Simulation summary

| compound | space group | theory | energy to give off H2 by the RPA [eV per molecule] |
|---|---|---|---|
| V2H | C2/m | the RPA on a reaction (on r2SCAN's orbitals) | 0.80 |